First-principles data

## HfIrPtNi (No. 47)
r²SCAN+rVV10 results
remark: doubtful: the cells may be in different spin or electronic states, so their differences needn't come from the stated change
average DOS within approximately ±0.2 eV of the Fermi level: 0.422 states/eV per atom
Fermi velocity averaged over the Fermi surface: 3.978 10⁵ m/s

## ScZrSi2P2 (No. 99), same cell size and shape as ScZrSi2As2
WC results
remark: doubtful
average DOS within approximately ±0.2 eV of the Fermi level: 0.515 states/eV per atom

## (110) Sc2CuSe surface (No. 63), d_slab = 10.8 Å
DFT (r2SCAN) results
average DOS within approximately ±0.2 eV of the Fermi level: 0.699 states/eV per atom

## TiWC (Cm)
DFT (PBEsol) results
average DOS within approximately ±0.2 eV of the Fermi level: 0.416 states/eV per atom
Hill shear modulus: 142.5 GPa
E_VRH: 364.2 GPa
Poisson's ratio (Voigt–Reuss–Hill average): 0.278
longitudinal acoustic velocity (polycrystalline average): 6.504 km s⁻¹
transverse wave speed cT in a polycrystalline solid: 3.606 km s⁻¹

## Hf3S (No. 167), same cell size and shape as Ti3S
r²SCAN+rVV10 results
average DOS within approximately ±0.2 eV of the Fermi level: 0.446 states/eV per atom

## LuAuSi (No. 187), uniaxially strained by +0.75% along [0001]
MS0 results
average DOS within approximately ±0.2 eV of the Fermi level: 0.211 states/eV per atom
E(ε) − E(0): 0.011 meV per atom
axial stress under uniaxial loading (tensile positive): 0.568 GPa

## NbRu2Ti (Fm-3m)
r²SCAN-L results
average DOS within approximately ±0.2 eV of the Fermi level: 1.065 states/eV per atom
Fermi velocity averaged over the Fermi surface: 2.978 10⁵ m/s

## (110) TiVO4 surface (No. 20), d_slab = 13.8 Å
WC results
average DOS within approximately ±0.2 eV of the Fermi level: 0.291 states/eV per atom
DOS spin polarization near EF: 92.22 %
max. atomic spin moment ms: 1.338 μ_B

## ScZrNi4Al2 (No. 187)
DFT (PBEsol) results
average DOS within approximately ±0.2 eV of the Fermi level: 0.761 states/eV per atom
Hill shear modulus: 55.26 GPa
E_VRH: 147.2 GPa
C11: 229.6 GPa
C12: 117.3 GPa
C13: 103.0 GPa

## LaLuPS (No. 160)
SCAN results
average DOS within approximately ±0.2 eV of the Fermi level: 0.325 states/eV per atom
Fermi velocity averaged over the Fermi surface: 7.068 10⁵ m/s

## Mo5Sn (No. 65), same cell size and shape as Ta5Sn
r²SCAN+D3(BJ) results
average DOS within approximately ±0.2 eV of the Fermi level: 1.002 states/eV per atom

## (10-10) Au5Cu surface (No. 189), d_slab = 8.5 Å
DFT (PBEsol) results
remark: doubtful
average DOS within approximately ±0.2 eV of the Fermi level: 0.309 states/eV per atom